r2SCAN with HSE06 band edges predicts that Ge-site Sb in BaGeSi₃O₉ (P6̄c2, #188) has a ZPL for capture of a valence-band hole (initial charge state -1) of 4.18 eV, a Franck–Condon relaxation energy on hole trapping by the -1 charge state of 1.66 eV, a ⟨ħω⟩ (h⁺ capture, initial q = -1) of 63 meV, a lower bound on the Huang–Rhys factor S for hole capture in charge state -1 of 26.1, a classical barrier for nonradiative hole capture in charge state -1 of 0.96 eV and a PL peak position for radiative hole capture by the -1 charge state of 2.52 eV.
r2SCAN with HSE06 band edges predicts that a F vacancy in Ba₃NF₃ (P2₁/m, #11) (site 2e at 0.65 0.25 0.61) (remark: further charges may be stable) has a ZPL for capture of a valence-band hole (initial charge state 0) of 1.32 eV, a Franck–Condon relaxation energy on hole trapping by the 0 charge state of 0.59 eV, a ⟨ħω⟩ (h⁺ capture, initial q = 0) of 29 meV, a lower bound on the Huang–Rhys factor S for hole capture in charge state 0 of 20.0, a classical barrier for nonradiative hole capture in charge state 0 of 0.23 eV and a PL peak position for radiative hole capture by the 0 charge state of 0.73 eV.
r2SCAN with HSE06 band edges gives O-site N in δ′-strontium metasilicate (P2₁/c, #14) (site 4e at 0.32 0.06 0.54) a zero-phonon line for electron capture in charge state 0 of 4.28 eV, a relaxation energy for electron capture in charge state 0 of 1.36 eV, an average phonon energy ⟨ħω⟩ for electron trapping at a defect of charge 0 of 82 meV, a lower-bound estimate of the Huang–Rhys parameter S for electron trapping in charge state 0 of 16.7 and a free-to-bound emission peak (radiative electron capture, initial q = 0) of 2.92 eV.
r2SCAN with HSE06 band edges gives Sn-site Sb in dolomite-type CaSn(BO₃)₂ a ZPL for capture of a valence-band hole (initial charge state -1) of 3.86 eV, a Franck–Condon relaxation energy on hole trapping by the -1 charge state of 1.39 eV, a ⟨ħω⟩ (h⁺ capture, initial q = -1) of 71 meV, a lower bound on the Huang–Rhys factor S for hole capture in charge state -1 of 19.5, a classical barrier for nonradiative hole capture in charge state -1 of 1.10 eV and a PL peak position for radiative hole capture by the -1 charge state of 2.48 eV.
HSE06 predicts that O vacancy in wolframite-type ScTaO4 (P2/c) (site 4g at 0.28 0.39 0.06) (remark: further charges may be stable) has a ZPL for capture of a valence-band hole (initial charge state +1) of 3.80 eV, a Franck–Condon relaxation energy on hole trapping by the +1 charge state of 1.28 eV, a ⟨ħω⟩ (h⁺ capture, initial q = +1) of 56 meV, a lower bound on the Huang–Rhys factor S for hole capture in charge state +1 of 23.1, a classical barrier for nonradiative hole capture in charge state +1 of 1.24 eV and a PL peak position for radiative hole capture by the +1 charge state of 2.52 eV.
r2SCAN+rVV10 with HSE06 band edges gives W-site Re in WMoS₄ (Cmm2, #35) (remark: further charges may be stable) a ZPL for capture of a valence-band hole (initial charge state -1) of 1.20 eV, a Franck–Condon relaxation energy on hole trapping by the -1 charge state of 0.17 eV, a ⟨ħω⟩ (h⁺ capture, initial q = -1) of 25 meV, a lower bound on the Huang–Rhys factor S for hole capture in charge state -1 of 6.8, a classical barrier for nonradiative hole capture in charge state -1 of 1.60 eV and a PL peak position for radiative hole capture by the -1 charge state of 1.03 eV.